{"formula": "Pb3Se2Te", "sg": "#10", "case": "V_Se⁰ (site 3 of 3), supercell size: 24 atoms, reference: pure elements", "xc": "DFT (LDA)", "remark": "doubtful: it includes the strain energy of another functional's geometry", "E_f [eV]": 2.4}
{"formula": "samarium trihydride", "sg": "#165", "xc": "hybrid DFT (HSE06)", "intrinsic a-axis conductivity normalised by the relaxation time τ at room temperature [×10¹⁸ per Ω m s]": 0.00023, "intrinsic a-axis conductivity normalised by the relaxation time τ at 600 K [×10¹⁸ per Ω m s]": 0.039, "intrinsic a-axis conductivity normalised by the relaxation time τ at 900 K [×10¹⁸ per Ω m s]": 0.28, "σ_cc/τ at zero doping and T = 300 K [×10¹⁸ per Ω m s]": 0.00024, "σ_cc/τ at zero doping and T = 600 K [×10¹⁸ per Ω m s]": 0.041, "σ_cc/τ at zero doping and T = 900 K [×10¹⁸ per Ω m s]": 0.29}
{"formula": "IrRh2Te3S6", "sg": "C2/m", "xc": "DFT-PBEsol", "theoretical energy band gap [eV]": 0.0}
{"formula": "Sc3Zn2In3", "sg": "#189", "xc": "DFT (r2SCAN)", "shear elastic modulus [GPa]": 43.5, "Young modulus [GPa]": 109, "Poisson ratio (ν)": 0.26, "mass density [g/cc]": 6.17, "bulk modulus under hydrostatic loading [GPa]": 75.1, "elastic anisotropy (universal index)": 1.7}
{"formula": "MnIn", "sg": "#123", "xc": "DFT-PBEsol", "electronic DOS in a window of about ±0.2 eV centered on the Fermi energy [states/eV per atom]": 0.642, "mean Fermi speed [10⁵ m/s]": 4.237, "spin polarisation in the vicinity of the Fermi level [%]": -23.87, "largest atomic spin magnetic moment [μB]": 2.887}
{"formula": "titanium nitride fluoride", "sg": "#59", "xc": "r²SCAN+rVV10", "shear elastic modulus [GPa]": 59.2, "Young modulus [GPa]": 144, "Poisson ratio (ν)": 0.22, "mass density [g/cc]": 3.94, "bulk modulus under hydrostatic loading [GPa]": 52.4, "elastic anisotropy (universal index)": 6.1}
{"formula": "Fe5SiAs", "sg": "#123", "xc": "PBEsol+SOC", "electronic DOS in a window of about ±0.2 eV centered on the Fermi energy [states/eV per atom]": 1.113, "largest atomic spin magnetic moment [μB]": 2.248, "max. abs. orbital moment on a single atom [μB]": 0.054}
{"formula": "Mg3GaSn4", "sg": "#47", "case": "under biaxial strain of +0.5% in the (001) plane", "xc": "DFT (r2SCAN)", "cell volume per atom [Å3/atom]": 23}
{"formula": "Zr6FeGa2", "sg": "#189", "xc": "DFT (r2SCAN)", "mass density [g/cc]": 6.88, "energy relative to the most stable decomposition products [meV/atom]": 40, "E_coh [eV atom⁻¹]": 5.29, "density of states at the Fermi energy [per eV per atom]": 0.94}
{"formula": "BaZr2N3", "sg": "#71", "xc": "DFT (r2SCAN)", "cell volume per atom [Å3/atom]": 16}
{"formula": "CaNiVO(PO4)2", "sg": "#62", "xc": "r²SCAN+U", "average nickel spin moment with its induced spin polarisation included [μB]": 2, "average vanadium spin moment with its induced spin polarisation included [μB]": 1}
{"formula": "Li6VO5Cl", "sg": "F-43m", "xc": "DFT (r2SCAN)", "E_hull [meV/atom]": 26, "E_coh [eV atom⁻¹]": 4.60, "mass density [g/cc]": 2.34}
{"formula": "beta-hafnium nitride chloride", "xc": "r²SCAN+rVV10", "conduction-band density-of-states effective mass [m_e]": 3.1, "N_c at room temperature [cm⁻³]": 1.4e+20, "splitting between the lowest and second-lowest conduction bands [eV]": 1.22, "hole effective mass [m_e]": 1.2, "valence-band density-of-states effective mass [m_e]": 1.2, "valence band effective density of states N_v at room temperature [cm⁻³]": 3.2e+19}
{"formula": "TiCr5Tl2", "sg": "#115", "xc": "DFT-PBEsol", "cell volume per atom [Å3/atom]": 14}
{"formula": "alpha-LiSiON", "case": "T = 300 K", "xc": "DFT (r2SCAN)", "median group speed of heat-carrying modes in the direction of best heat conduction [km/s]": 4.2, "median lifetime of heat-carrying phonons along the direction of highest thermal conductivity [ps]": 11}
{"formula": "Cs3CoCl5", "sg": "I4/mcm", "xc": "r²SCAN+U+rVV10", "max. phonon frequency [cm^-1]": 332, "highest LO phonon frequency at Γ [cm^-1]": 332, "mean vibrational frequency [cm^-1]": 115, "θ_D (from mean phonon frequency) [K]": 221, "widest gap in the phonon density of states [cm^-1]": 137, "E_ZPE [meV/atom]": 21.4}
{"formula": "Pt4Ni3Ga", "sg": "#12", "case": "V_Ga⁰, 32-atom simulation cell", "xc": "DFT-PBEsol", "average outward displacement of the defect's nearest neighbors [Å]": -0.040, "maximum change in position of a host atom [Å]": 0.048}
{"formula": "InAlTe3", "sg": "#14", "xc": "r²SCAN+rVV10", "E_hull [meV/atom]": 33, "E_coh [eV atom⁻¹]": 3.22, "mass density [g/cc]": 5.14, "energy of formation including the spin-orbit interaction [eV atom⁻¹]": -0.433}
{"formula": "NbNi2Rh", "sg": "Pmmn", "xc": "DFT (r2SCAN)", "plasma frequency ω_p [eV]": 2.76, "square root of the mean-square Fermi velocity [×10⁵ m/s]": 3.23, "ρ_0 × λ [×10⁻¹⁶ Ω m²]": 24.3, "smallest intraband plasma frequency [eV]": 2.57, "maximum plasma energy ħω_p [eV]": 2.87, "ρ_0λ along the best axis [×10⁻¹⁶ Ω m²]": 21.5}
{"formula": "ordered BeTe0.6Se0.4", "sg": "#119", "case": "V_Be, crystallographic site 2a located at 0, 0, 0", "xc": "hybrid DFT (HSE06)", "remark": "further charges may be stable", "(-/2-) CTL above the VBM [eV]": 0.55, "(-/2-) CTL below the CBM [eV]": 2.11}
{"formula": "Pd6Ag2Au", "sg": "Fmmm", "xc": "DFT (r2SCAN)", "σ_abs/V for a small spherical nanoparticle in water at λ = 400–700 nm [μm²/μm³]": 20, "σ_abs/V for a small spherical nanoparticle in water at λ = 700–1350 nm [μm²/μm³]": 4.2}
{"formula": "LaYO2(O2)", "sg": "#8", "case": "T = 600 K", "xc": "DFT (r2SCAN)", "median phonon mean free path for heat conduction [nm]": 14, "median group velocity of heat-carrying phonons [km/s]": 3.1, "median relaxation time τ of the heat carriers [ps]": 4.4}
{"formula": "Ti4Ga2GeC", "sg": "P-6m2", "case": "2 + 2 superlattice", "xc": "MVS", "electronic DOS in a window of about ±0.4 eV centered on the Fermi energy [states/eV per atom]": 0.597}
{"formula": "BiCoIrO6", "sg": "#102", "xc": "r²SCAN+U", "magnetization M [μ_B/atom]": 0.0}